Simulation summary

Calculations on holes in the valence band of orthorhombic FeS2 with r2SCAN with spin–orbit coupling (remark: The undoped crystal's own electrons and holes change the coefficient by 10 μV/K or more up to 10¹⁸ per cm³ at 900 K, and the second set's often at heavier doping and lower temperature too. Those values hang on the gap, and on giving electrons and holes the same relaxation time. r2SCAN usually makes a gap too narrow. HSE06 gives these bands a gap of 2.23 eV) yield a thermopower S with 1e+18 carriers/cm³ at 300 K of 598 μV K⁻¹, a thermopower S with 1e+19 carriers/cm³ at 300 K of 402 μV K⁻¹, a thermopower S with 1e+20 carriers/cm³ at 300 K of 224 μV K⁻¹ and a thermopower S with 1e+21 carriers/cm³ at 300 K of 134 μV K⁻¹.
Calculations on conduction electrons in Ge2S3Se (space group Cm, No. 8) with HSE06 with spin–orbit coupling yield a thermopower S with 1e+18 carriers/cm³ at 300 K of -423 μV K⁻¹, a thermopower S with 1e+19 carriers/cm³ at 300 K of -230 μV K⁻¹, a thermopower S with 1e+20 carriers/cm³ at 300 K of -79 μV K⁻¹ and a thermopower S with 1e+21 carriers/cm³ at 300 K of -36 μV K⁻¹.
Calculations on conduction electrons in B-Nb2O5 with r2SCAN with spin–orbit coupling yield a thermopower S with 1e+18 carriers/cm³ at 300 K of -630 μV K⁻¹, a thermopower S with 1e+19 carriers/cm³ at 300 K of -432 μV K⁻¹, a thermopower S with 1e+20 carriers/cm³ at 300 K of -240 μV K⁻¹ and a thermopower S with 1e+21 carriers/cm³ at 300 K of -93 μV K⁻¹.
With HSE06 with spin–orbit coupling, we obtain for conduction electrons in As2CdSr2 (space group Cmc21, No. 36) a thermopower S with 1e+18 carriers/cm³ at 300 K of -239 μV K⁻¹, a thermopower S with 1e+19 carriers/cm³ at 300 K of -86 μV K⁻¹ and a thermopower S with 1e+20 carriers/cm³ at 300 K of -27 μV K⁻¹.
With r2SCAN with spin–orbit coupling, we obtain for electrons in Bi2Se3 (space group P21/m) (remark: The undoped crystal's own electrons and holes change the coefficient by 10 μV/K or more up to 10¹⁸ per cm³ at 600 K and up to 10¹⁹ at 900 K, and the second set's often at heavier doping and lower temperature too. Those values hang on the gap, and on giving electrons and holes the same relaxation time. r2SCAN usually makes a gap too narrow. HSE06 gives these bands a gap of 0.62 eV) a thermopower S with 1e+18 carriers/cm³ at 300 K of -312 μV K⁻¹, a thermopower S with 1e+19 carriers/cm³ at 300 K of -165 μV K⁻¹ and a thermopower S with 1e+20 carriers/cm³ at 300 K of -100 μV K⁻¹.
Calculations on holes in Ge4TeSe3 (space group R3m) with HSE06 with spin–orbit coupling yield a thermopower S with 1e+18 carriers/cm³ at 300 K of 386 μV K⁻¹, a thermopower S with 1e+19 carriers/cm³ at 300 K of 220 μV K⁻¹, a thermopower S with 1e+20 carriers/cm³ at 300 K of 85 μV K⁻¹ and a thermopower S with 1e+21 carriers/cm³ at 300 K of 36 μV K⁻¹.
Calculations on holes in the valence band of Br7STa3 (space group Cm, No. 8) with r2SCAN with spin–orbit coupling (remark: The undoped crystal's own electrons and holes change the coefficient by 10 μV/K or more up to 10¹⁸ per cm³ at 600 K and up to 10¹⁹ at 900 K, and the second set's often at heavier doping and lower temperature too. Those values, of which some even have their sign reversed, hang on the gap, and on giving electrons and holes the same relaxation time. r2SCAN usually makes a gap too narrow. HSE06 gives these bands a gap of 1.58 eV; The holes are so heavy that they may hop rather than move in bands, which the calculation assumes) yield a thermopower S with 1e+18 carriers/cm³ at 300 K of 751 μV K⁻¹, a thermopower S with 1e+19 carriers/cm³ at 300 K of 553 μV K⁻¹, a thermopower S with 1e+20 carriers/cm³ at 300 K of 354 μV K⁻¹ and a thermopower S with 1e+21 carriers/cm³ at 300 K of 151 μV K⁻¹.
Calculations on conduction electrons in MgO6Y2Zr (space group P21/c, No. 14) with HSE06 with spin–orbit coupling yield a thermopower S with 1e+18 carriers/cm³ at 300 K of -531 μV K⁻¹, a thermopower S with 1e+19 carriers/cm³ at 300 K of -334 μV K⁻¹, a thermopower S with 1e+20 carriers/cm³ at 300 K of -154 μV K⁻¹ and a thermopower S with 1e+21 carriers/cm³ at 300 K of -43 μV K⁻¹.
Calculations on conduction electrons in Au2F8Sn (space group P-1, No. 2) with r2SCAN with spin–orbit coupling yield a thermopower S with 1e+18 carriers/cm³ at 300 K of -777 μV K⁻¹, a thermopower S with 1e+19 carriers/cm³ at 300 K of -578 μV K⁻¹, a thermopower S with 1e+20 carriers/cm³ at 300 K of -380 μV K⁻¹ and a thermopower S with 1e+21 carriers/cm³ at 300 K of -180 μV K⁻¹.
With HSE06 with spin–orbit coupling, we obtain for conduction electrons in BCoW (space group Pnma, No. 62) a thermopower S with 1e+18 carriers/cm³ at 300 K of -6 μV K⁻¹, a thermopower S with 1e+19 carriers/cm³ at 300 K of -6 μV K⁻¹, a thermopower S with 1e+20 carriers/cm³ at 300 K of -7 μV K⁻¹ and a thermopower S with 1e+21 carriers/cm³ at 300 K of -9 μV K⁻¹.
With HSE06 with spin–orbit coupling, we obtain for conduction electrons in AlLaO4Sr (space group I4mm, No. 107) a thermopower S with 1e+18 carriers/cm³ at 300 K of -427 μV K⁻¹, a thermopower S with 1e+19 carriers/cm³ at 300 K of -234 μV K⁻¹ and a thermopower S with 1e+20 carriers/cm³ at 300 K of -81 μV K⁻¹.
With r2SCAN with spin–orbit coupling, we obtain for conduction electrons in AsMgPSn (space group Cc, No. 9) a thermopower S with 1e+18 carriers/cm³ at 300 K of -241 μV K⁻¹, a thermopower S with 1e+19 carriers/cm³ at 300 K of -88 μV K⁻¹ and a thermopower S with 1e+20 carriers/cm³ at 300 K of -69 μV K⁻¹.
With HSE06 with spin–orbit coupling, we obtain for electrons in Ca4Bi2O9 (space group P-3c1) a thermopower S with 1e+18 carriers/cm³ at 300 K of -406 μV K⁻¹, a thermopower S with 1e+19 carriers/cm³ at 300 K of -217 μV K⁻¹, a thermopower S with 1e+20 carriers/cm³ at 300 K of -74 μV K⁻¹ and a thermopower S with 1e+21 carriers/cm³ at 300 K of -12 μV K⁻¹.
Calculations on holes in the valence band of AgF6V (space group P42/mcm, No. 132) with HSE06 with spin–orbit coupling (remark: The holes are so heavy that they may hop rather than move in bands, which the calculation assumes) yield a thermopower S with 1e+18 carriers/cm³ at 300 K of 733 μV K⁻¹, a thermopower S with 1e+19 carriers/cm³ at 300 K of 535 μV K⁻¹, a thermopower S with 1e+20 carriers/cm³ at 300 K of 340 μV K⁻¹ and a thermopower S with 1e+21 carriers/cm³ at 300 K of 159 μV K⁻¹.
Calculations on conduction electrons in CaCu6La4S10 (space group P-1, No. 2) with HSE06 with spin–orbit coupling yield a thermopower S with 1e+18 carriers/cm³ at 300 K of -589 μV K⁻¹, a thermopower S with 1e+19 carriers/cm³ at 300 K of -392 μV K⁻¹, a thermopower S with 1e+20 carriers/cm³ at 300 K of -203 μV K⁻¹ and a thermopower S with 1e+21 carriers/cm³ at 300 K of -55 μV K⁻¹.
With r2SCAN with spin–orbit coupling, we obtain for holes in TbAuSn (space group P63mc) (remark: The undoped crystal's own electrons and holes change the coefficient by 10 μV/K or more up to 10²⁰ per cm³ at 300 K, up to 10²⁰ at 600 K and up to 10²⁰ at 900 K, and the second set's often at heavier doping and lower temperature too. Those values, of which some even have their sign reversed, hang on the overlap, and on giving electrons and holes the same relaxation time. r2SCAN can close a real gap. In the DFT code and without spin-orbit coupling, HSE06 gives these bands no gap) a thermopower S with 1e+18 carriers/cm³ at 300 K of -17 μV K⁻¹, a thermopower S with 1e+19 carriers/cm³ at 300 K of -16 μV K⁻¹, a thermopower S with 1e+20 carriers/cm³ at 300 K of -12 μV K⁻¹ and a thermopower S with 1e+21 carriers/cm³ at 300 K of 2 μV K⁻¹.
With r2SCAN with spin–orbit coupling, we obtain for holes in HfCoP (space group Pnma) (remark: The undoped crystal's own electrons and holes change the coefficient by 10 μV/K or more up to 10²¹ per cm³ at 300 K, up to 10²¹ at 600 K and up to 10²¹ at 900 K, and the second set's often at heavier doping and lower temperature too. Those values, of which some even have their sign reversed, hang on the overlap, and on giving electrons and holes the same relaxation time. r2SCAN can close a real gap. HSE06 gives these bands no gap) a thermopower S with 1e+18 carriers/cm³ at 300 K of -27 μV K⁻¹, a thermopower S with 1e+19 carriers/cm³ at 300 K of -25 μV K⁻¹, a thermopower S with 1e+20 carriers/cm³ at 300 K of -10 μV K⁻¹ and a thermopower S with 1e+21 carriers/cm³ at 300 K of 69 μV K⁻¹.
With r2SCAN with spin–orbit coupling, we obtain for holes in the valence band of Ga2GeMgN4 (space group I-42m, No. 121) a thermopower S with 1e+18 carriers/cm³ at 300 K of 643 μV K⁻¹, a thermopower S with 1e+19 carriers/cm³ at 300 K of 446 μV K⁻¹, a thermopower S with 1e+20 carriers/cm³ at 300 K of 261 μV K⁻¹ and a thermopower S with 1e+21 carriers/cm³ at 300 K of 108 μV K⁻¹.
With HSE06 with spin–orbit coupling, we obtain for conduction electrons in As2Ba2Ca2O (space group I4/mmm, No. 139) a thermopower S with 1e+18 carriers/cm³ at 300 K of -350 μV K⁻¹, a thermopower S with 1e+19 carriers/cm³ at 300 K of -167 μV K⁻¹ and a thermopower S with 1e+20 carriers/cm³ at 300 K of -50 μV K⁻¹.
With HSE06 with spin–orbit coupling, we obtain for holes in Cu2HgSnTe3Se (space group Cm) a thermopower S with 1e+18 carriers/cm³ at 300 K of 328 μV K⁻¹, a thermopower S with 1e+19 carriers/cm³ at 300 K of 206 μV K⁻¹, a thermopower S with 1e+20 carriers/cm³ at 300 K of 88 μV K⁻¹ and a thermopower S with 1e+21 carriers/cm³ at 300 K of 32 μV K⁻¹.
With HSE06 with spin–orbit coupling, we obtain for electrons in BaSr2(PO4)2 (space group R-3m) a thermopower S with 1e+18 carriers/cm³ at 300 K of -395 μV K⁻¹, a thermopower S with 1e+19 carriers/cm³ at 300 K of -210 μV K⁻¹, a thermopower S with 1e+20 carriers/cm³ at 300 K of -115 μV K⁻¹ and a thermopower S with 1e+21 carriers/cm³ at 300 K of -54 μV K⁻¹.
Calculations on electrons in Ru2SeS3 (space group P21) with r2SCAN with spin–orbit coupling (remark: The undoped crystal's own electrons and holes change the coefficient by 10 μV/K or more up to 10¹⁹ per cm³ at 900 K, and the second set's often at heavier doping and lower temperature too. Those values hang on the gap, and on giving electrons and holes the same relaxation time. r2SCAN usually makes a gap too narrow. HSE06 gives these bands a gap of 1.45 eV) yield a thermopower S with 1e+18 carriers/cm³ at 300 K of -364 μV K⁻¹, a thermopower S with 1e+19 carriers/cm³ at 300 K of -177 μV K⁻¹ and a thermopower S with 1e+20 carriers/cm³ at 300 K of -52 μV K⁻¹.
With r2SCAN with spin–orbit coupling, we obtain for conduction electrons in La3S6Y (space group R-3, No. 148) a thermopower S with 1e+18 carriers/cm³ at 300 K of -692 μV K⁻¹, a thermopower S with 1e+19 carriers/cm³ at 300 K of -494 μV K⁻¹, a thermopower S with 1e+20 carriers/cm³ at 300 K of -296 μV K⁻¹ and a thermopower S with 1e+21 carriers/cm³ at 300 K of -99 μV K⁻¹.
With HSE06 with spin–orbit coupling, we obtain for conduction electrons in Ca2Hf7O16 (space group R-3, No. 148) a thermopower S with 1e+18 carriers/cm³ at 300 K of -731 μV K⁻¹, a thermopower S with 1e+19 carriers/cm³ at 300 K of -533 μV K⁻¹, a thermopower S with 1e+20 carriers/cm³ at 300 K of -334 μV K⁻¹ and a thermopower S with 1e+21 carriers/cm³ at 300 K of -130 μV K⁻¹.